DFT results

scheelite-type KTcO4 (space group I41/a) / r2SCAN meta-GGA / crystallographic density D_x: 3.31 g cm⁻³ / formation energy with respect to competing phases: -158 meV per atom / atomisation energy per atom: 4.92 eV per atom